First-principles data

[r²SCAN] ZnSc8Hf3Ti4N16 (space group R3m): V/N = 10.8 Å³/atom